Crystal	Space group	Functional	Result
orthorhombic SrRbBr$_3$	Pnma	DFT (r2SCAN)	unit cell volume (Z = 4) 775.4 Å³
hexagonal ScGd$_2$B$_6$	P6/mmm	DFT (PBE)	cell volume V (Z = 1) 104.2 Å³; volume per atom 11.58 Å³
monoclinic La$_2$Se$_2$Po	C2/m	DFT (PBEsol)	unit cell volume 323.1 Å³; number of atoms in the cell 10
monoclinic AlCoCl$_6$	C2	rVV10	volume of the conventional unit cell (Z = 2) 342.9 Å³
orthorhombic BN	Imm2	r²SCAN+D4	cell volume 210.6 Å³; number of atoms in the cell 20
CoCu5	P2/m	DFT (r2SCAN)	cell volume V 68.51 Å³; number of atoms in the cell 6
orthorhombic Sb$_2$O$_3$	Pmn2$_1$	DFT (PBE)	unit cell volume 209.5 Å³; number of atoms in the cell 10
Tl2ReF6	P-3m1	DFT (r2SCAN)	volume of the unit cell (9 atoms) 149.5 Å³; volume per atom 16.61 Å³